{"formula": "Mg9SrZn3", "sg": "C2/m, monoclinic", "xc": "r2SCAN", "energy above the convex hull [meV per atom]": 12, "cohesive energy [eV/atom]": 1.76, "electronic density of states at the Fermi level N(E_F) [per eV per atom]": 0.36, "unrenormalized Sommerfeld coefficient γ_0 [mJ/(mol K²)]": 11.2, "ρ [g cm⁻³]": 2.95}